Calculated properties

r2SCAN run on Rb2AsCl5 (I4mm), on the lattice of Rb2AsBr5 finished: lowest optical-branch frequency at the BZ center (negative for an imaginary mode) = 18.72 cm-1, ε∞ (isotropic average) = 2.518, direction-averaged n(0) = 1.587, birefringence (ne − no) = -0.140